Computed values

| compound | space group | theory | result |
|---|---|---|---|
| Sr2Pd2In3 | C2/m | r2SCAN meta-GGA | plasma frequency 3.79 eV; rms Fermi velocity 5.48 ×10⁵ m/s; resistivity times mean free path 21.3 ×10⁻¹⁶ Ω m²; lowest plasma frequency 2.90 eV; highest plasma frequency 4.47 eV; resistivity times mean free path along best axis 16.7 ×10⁻¹⁶ Ω m² |
| Fe4CoNi | C2/m | r2SCAN meta-GGA | plasma frequency 6.84 eV; rms Fermi velocity 5.34 ×10⁵ m/s; resistivity times mean free path 7.82 ×10⁻¹⁶ Ω m²; lowest plasma frequency 6.67 eV; highest plasma frequency 7.03 eV; resistivity times mean free path along best axis 6.40 ×10⁻¹⁶ Ω m² |
| Nb2Fe3Pt4 | C2/m | r2SCAN meta-GGA | plasma frequency 3.42 eV; rms Fermi velocity 3.36 ×10⁵ m/s; resistivity times mean free path 15.3 ×10⁻¹⁶ Ω m²; lowest plasma frequency 2.87 eV; highest plasma frequency 3.90 eV; resistivity times mean free path along best axis 12.1 ×10⁻¹⁶ Ω m² |
| YAg2In | P6_3/mmc | r2SCAN meta-GGA | plasma frequency 4.46 eV; rms Fermi velocity 5.45 ×10⁵ m/s; resistivity times mean free path 14.8 ×10⁻¹⁶ Ω m²; lowest plasma frequency 3.79 eV; highest plasma frequency 4.76 eV; resistivity times mean free path along best axis 13.6 ×10⁻¹⁶ Ω m² |
| Ni7GaBi2As2 | I4/mmm | r2SCAN meta-GGA | plasma frequency 4.28 eV; rms Fermi velocity 5.42 ×10⁵ m/s; resistivity times mean free path 15.9 ×10⁻¹⁶ Ω m²; lowest plasma frequency 2.52 eV; highest plasma frequency 4.93 eV; resistivity times mean free path along best axis 12.2 ×10⁻¹⁶ Ω m² |
| Mn2ZnGa2 | C2/m | r2SCAN meta-GGA | plasma frequency 4.26 eV; rms Fermi velocity 5.07 ×10⁵ m/s; resistivity times mean free path 14.8 ×10⁻¹⁶ Ω m²; lowest plasma frequency 2.56 eV; highest plasma frequency 5.17 eV; resistivity times mean free path along best axis 10.3 ×10⁻¹⁶ Ω m² |
| Ta2NbPt | P4_2/mmc | r2SCAN meta-GGA | plasma frequency 3.08 eV; rms Fermi velocity 2.33 ×10⁵ m/s; resistivity times mean free path 13.7 ×10⁻¹⁶ Ω m²; lowest plasma frequency 2.96 eV; highest plasma frequency 3.32 eV; resistivity times mean free path along best axis 12.6 ×10⁻¹⁶ Ω m² |
| BaSrSb | P4/nmm | r²SCAN+rVV10 | plasma frequency 0.53 eV; rms Fermi velocity 2.13 ×10⁵ m/s; resistivity times mean free path 425 ×10⁻¹⁶ Ω m²; lowest plasma frequency 0.36 eV; highest plasma frequency 0.60 eV; resistivity times mean free path along best axis 371 ×10⁻¹⁶ Ω m² |
| DyIrGe | Pnma | r2SCAN meta-GGA | plasma frequency 2.81 eV; rms Fermi velocity 4.24 ×10⁵ m/s; resistivity times mean free path 27.9 ×10⁻¹⁶ Ω m²; lowest plasma frequency 2.29 eV; highest plasma frequency 3.11 eV; resistivity times mean free path along best axis 21.5 ×10⁻¹⁶ Ω m² |
| CrFe4Al3 | P4/mmm | r2SCAN meta-GGA | plasma frequency 2.76 eV; rms Fermi velocity 2.43 ×10⁵ m/s; resistivity times mean free path 17.5 ×10⁻¹⁶ Ω m²; lowest plasma frequency 1.90 eV; highest plasma frequency 3.11 eV; resistivity times mean free path along best axis 14.9 ×10⁻¹⁶ Ω m² |
| Fe2Pd8Cu | C2/m | r2SCAN meta-GGA | plasma frequency 4.25 eV; rms Fermi velocity 3.99 ×10⁵ m/s; resistivity times mean free path 15.6 ×10⁻¹⁶ Ω m²; lowest plasma frequency 3.91 eV; highest plasma frequency 4.77 eV; resistivity times mean free path along best axis 13.8 ×10⁻¹⁶ Ω m² |
| Cu2In2Sn | C2/c | r2SCAN meta-GGA | plasma frequency 5.61 eV; rms Fermi velocity 8.89 ×10⁵ m/s; resistivity times mean free path 14.8 ×10⁻¹⁶ Ω m²; lowest plasma frequency 4.95 eV; highest plasma frequency 6.00 eV; resistivity times mean free path along best axis 13.5 ×10⁻¹⁶ Ω m² |
| CaSn2Sb2 | R-3m | r²SCAN+rVV10 | plasma frequency 1.10 eV; rms Fermi velocity 4.69 ×10⁵ m/s; resistivity times mean free path 204 ×10⁻¹⁶ Ω m²; lowest plasma frequency 0.82 eV; highest plasma frequency 1.21 eV; resistivity times mean free path along best axis 179 ×10⁻¹⁶ Ω m² |
| Pd6Ge2As | P-62m | r2SCAN meta-GGA | plasma frequency 4.32 eV; rms Fermi velocity 7.89 ×10⁵ m/s; resistivity times mean free path 21.5 ×10⁻¹⁶ Ω m²; lowest plasma frequency 4.06 eV; highest plasma frequency 4.45 eV; resistivity times mean free path along best axis 19.7 ×10⁻¹⁶ Ω m² |
| MgHf2Mo | P4/mmm | r2SCAN meta-GGA | plasma frequency 3.75 eV; rms Fermi velocity 3.91 ×10⁵ m/s; resistivity times mean free path 14.3 ×10⁻¹⁶ Ω m²; lowest plasma frequency 3.27 eV; highest plasma frequency 3.96 eV; resistivity times mean free path along best axis 12.5 ×10⁻¹⁶ Ω m² |
| Mg6RhAg3 | P2_1/m | r2SCAN meta-GGA | plasma frequency 5.41 eV; rms Fermi velocity 7.69 ×10⁵ m/s; resistivity times mean free path 13.7 ×10⁻¹⁶ Ω m²; lowest plasma frequency 4.91 eV; highest plasma frequency 6.03 eV; resistivity times mean free path along best axis 11.5 ×10⁻¹⁶ Ω m² |
| Ag2AsS2 | C2/m | r2SCAN meta-GGA | plasma frequency 2.32 eV; rms Fermi velocity 5.99 ×10⁵ m/s; resistivity times mean free path 55.1 ×10⁻¹⁶ Ω m²; lowest plasma frequency 0.41 eV; highest plasma frequency 3.96 eV; resistivity times mean free path along best axis 18.9 ×10⁻¹⁶ Ω m² |
| La2NiPtC | P4/mmm | r2SCAN meta-GGA | plasma frequency 4.13 eV; rms Fermi velocity 5.29 ×10⁵ m/s; resistivity times mean free path 16.2 ×10⁻¹⁶ Ω m²; lowest plasma frequency 3.57 eV; highest plasma frequency 5.05 eV; resistivity times mean free path along best axis 10.3 ×10⁻¹⁶ Ω m² |
| Pd6Pt3Zn | P2_1/m | r2SCAN meta-GGA | plasma frequency 3.56 eV; rms Fermi velocity 2.28 ×10⁵ m/s; resistivity times mean free path 10.7 ×10⁻¹⁶ Ω m²; lowest plasma frequency 3.37 eV; highest plasma frequency 3.80 eV; resistivity times mean free path along best axis 9.61 ×10⁻¹⁶ Ω m² |
| Nb2Rh9Zn | P4/mmm | r2SCAN meta-GGA | plasma frequency 4.94 eV; rms Fermi velocity 4.49 ×10⁵ m/s; resistivity times mean free path 9.71 ×10⁻¹⁶ Ω m²; lowest plasma frequency 3.91 eV; highest plasma frequency 5.39 eV; resistivity times mean free path along best axis 8.17 ×10⁻¹⁶ Ω m² |
| Ti2PdC | P6_3/mmc | r2SCAN meta-GGA | plasma frequency 3.81 eV; rms Fermi velocity 2.88 ×10⁵ m/s; resistivity times mean free path 10.8 ×10⁻¹⁶ Ω m²; lowest plasma frequency 3.62 eV; highest plasma frequency 3.91 eV; resistivity times mean free path along best axis 10.1 ×10⁻¹⁶ Ω m² |
| Ca5Rh2Bi | I4/mcm | r2SCAN meta-GGA | plasma frequency 2.26 eV; rms Fermi velocity 3.38 ×10⁵ m/s; resistivity times mean free path 35.1 ×10⁻¹⁶ Ω m²; lowest plasma frequency 1.98 eV; highest plasma frequency 2.39 eV; resistivity times mean free path along best axis 31.4 ×10⁻¹⁶ Ω m² |
| YZrNi4 | F-43m | r2SCAN meta-GGA | plasma frequency 3.36 eV; rms Fermi velocity 2.85 ×10⁵ m/s; resistivity times mean free path 13.4 ×10⁻¹⁶ Ω m² |
| V3Co5 | Cmmm | r2SCAN meta-GGA | plasma frequency 2.53 eV; rms Fermi velocity 1.85 ×10⁵ m/s; resistivity times mean free path 15.5 ×10⁻¹⁶ Ω m²; lowest plasma frequency 2.34 eV; highest plasma frequency 2.82 eV; resistivity times mean free path along best axis 13.3 ×10⁻¹⁶ Ω m² |
| SrGaAl | P4/nmm | r2SCAN meta-GGA | plasma frequency 2.60 eV; rms Fermi velocity 5.88 ×10⁵ m/s; resistivity times mean free path 47.1 ×10⁻¹⁶ Ω m²; lowest plasma frequency 1.05 eV; highest plasma frequency 3.10 eV; resistivity times mean free path along best axis 34.4 ×10⁻¹⁶ Ω m² |
| V2S | P4/nmm | r²SCAN+rVV10 | plasma frequency 2.25 eV; rms Fermi velocity 2.21 ×10⁵ m/s; resistivity times mean free path 23.3 ×10⁻¹⁶ Ω m²; lowest plasma frequency 1.30 eV; highest plasma frequency 2.59 eV; resistivity times mean free path along best axis 17.6 ×10⁻¹⁶ Ω m² |
| Zr6MnAs2 | P-62m | r2SCAN meta-GGA | plasma frequency 2.05 eV; rms Fermi velocity 2.32 ×10⁵ m/s; resistivity times mean free path 29.3 ×10⁻¹⁶ Ω m²; lowest plasma frequency 1.57 eV; highest plasma frequency 2.77 eV; resistivity times mean free path along best axis 16.7 ×10⁻¹⁶ Ω m² |
| Rb2AgHgF6 | Fm-3m | r2SCAN meta-GGA | plasma frequency 1.40 eV; rms Fermi velocity 2.47 ×10⁵ m/s; resistivity times mean free path 63.7 ×10⁻¹⁶ Ω m² |
| LaCuGe3 | Cmmm | r2SCAN meta-GGA | plasma frequency 3.93 eV; rms Fermi velocity 6.28 ×10⁵ m/s; resistivity times mean free path 21.9 ×10⁻¹⁶ Ω m²; lowest plasma frequency 2.37 eV; highest plasma frequency 4.59 eV; resistivity times mean free path along best axis 17.3 ×10⁻¹⁶ Ω m² |
| SrMgZnIn2 | I-4m2 | r2SCAN meta-GGA | plasma frequency 5.19 eV; rms Fermi velocity 7.87 ×10⁵ m/s; resistivity times mean free path 15.1 ×10⁻¹⁶ Ω m²; lowest plasma frequency 5.04 eV; highest plasma frequency 5.47 eV; resistivity times mean free path along best axis 13.5 ×10⁻¹⁶ Ω m² |
| Hf4PTe5 | C2/m | r²SCAN+rVV10 | plasma frequency 2.23 eV; rms Fermi velocity 4.27 ×10⁵ m/s; resistivity times mean free path 44.5 ×10⁻¹⁶ Ω m²; lowest plasma frequency 1.07 eV; highest plasma frequency 3.30 eV; resistivity times mean free path along best axis 20.6 ×10⁻¹⁶ Ω m² |
| BaMg2Zn | Cmcm | r2SCAN meta-GGA | plasma frequency 3.49 eV; rms Fermi velocity 4.73 ×10⁵ m/s; resistivity times mean free path 21.1 ×10⁻¹⁶ Ω m²; lowest plasma frequency 2.80 eV; highest plasma frequency 4.20 eV; resistivity times mean free path along best axis 15.9 ×10⁻¹⁶ Ω m² |